DFT results

Crystal; Theory; Result
orthorhombic BaF2; DFT (PBE); volume of the conventional unit cell (Z = 4) 222.7 Å³
cubic perovskite SrZrO3; DFT (r2SCAN); "volume of the conventional unit cell 71.01 Å³; number of atoms in the cell 5"